[HSE06] monoclinic CuHg2InSe4 in Cm, No. 8: cell volume = 434.2 Å³, number of atoms in the cell = 16, volume per atom = 27.14 Å³
[r²SCAN+rVV10] orthorhombic BaLaAgTe3 in Cmcm, No. 63: cell volume = 819.6 Å³, number of atoms in the cell = 24